Compound  Space group  Functional  Result
monoclinic CuCd(SeO<sub>3</sub>)<sub>2</sub>  P2<sub>1</sub>/c  r²SCAN+D4  conventional cell volume (Z = 4) 559.2 Å³
NaLiCd3O4  Cm  DFT-r2SCAN  unit cell volume 252.6 Å³; number of formula units Z 2
SrPaF7  P21/m  DFT-r2SCAN  volume of the conventional unit cell 264.4 Å³; number of atoms in the cell 18; volume per atom 14.69 Å³
trigonal LaAuZnAs<sub>2</sub>  P3m1  MACE-MPA-0 (machine-learned potential)  unit cell volume (Z = 1) 115.3 Å³; volume per atom 23.06 Å³
orthorhombic LiCrGeO<sub>4</sub>  Pnma  PBE+U  volume of the unit cell (28 atoms) 297.1 Å³
SnGeO3  Amm2  MACE-MPA-0 (machine-learned potential)  volume of the unit cell (Z = 2) 139.0 Å³
tetragonal rubidium perrhenate  I4<sub>1</sub>/a  DFT-HSE06  unit cell volume 471.4 Å³; number of atoms in the cell 24; volume per atom 19.64 Å³
hexagonal titanium dioxide  P6<sub>2</sub>22  DFT-PBE  cell volume (9 atoms) 181.8 Å³